Calculated properties

In experiments on unstrained GaAs0.5Sb0.5 (alloy, F-43m), the band gap is 0.81 eV. PBEsol gives ordered GaAs0.5Sb0.5 (P-4m2, #115) (+2.25% biaxial strain in the (001) plane, other dimensions held) a calculated Eg of 0.00 eV.
HSE06 predicts that NiRh2Pt9 (P4/mmm) has a calculated Eg of 0.00 eV.
Experiment gives unstrained Ga2O3 (β, C2/m) a band gap of 4.6 eV. PBE0 gives β-Ga2O3 (C2/m) (-2.4% uniaxial strain along [100], other dimensions held) a calculated Eg of 5.01 eV.
r2SCAN gives HgZnSn2Sb4 (I-4) (+1.5% shear strain between [110] and [001]) a calculated Eg of 0.00 eV.
HSE06 gives a random alloy of Sc2S2.65Se0.35 (Fddd) a calculated Eg of 1.89 eV.
r2SCAN gives YScAg2 (Fm-3m) a calculated Eg of 0.00 eV.
HSE06 gives BaF6RbV (P3m1, #156) a calculated Eg of 3.67 eV.
HSE06 gives PbY2O4 (Fd-3m) a calculated Eg of 4.10 eV.